DFT results

hexagonal BaMgAu (P-6m2, hexagonal), substitutional La impurity at the Ba site (LaBa), 1 in 8
functional: r²SCAN
remark: doubtful
substitution energy E_sub: 0.08 eV

monoclinic MgNiP2O7 (C2, monoclinic)
functional: r2SCAN+U
largest site-resolved magnetic moment: 1.74 μB
J_s: 0.00 T
energy of the lowest non-ferromagnetic order relative to the ferromagnetic state: -2 meV per magnetic atom

tetragonal Mn4CoIrSi2 (P-4m2, tetragonal)
functional: r²SCAN
magnitude of the spin contribution to the cobalt magnetic moment in the presence of SOC: 1.39 μB
total spin mag. moment incl. SO coupling: 5.03 μB per formula unit

cubic Rh7Ag (Fm-3m, cubic), -2.4% biaxial strain in the (001) plane
functional: HSEsol
calculated energy gap: 0.00 eV